ordered Li2Se0.75S0.25 (space group Pm-3m) / HSE06+D3(BJ) (remark: doubtful: it includes the strain energy of another functional's geometry) / energy of mixing from Li2S and Li2Se in the Fm-3m structure: 4.899 meV/atom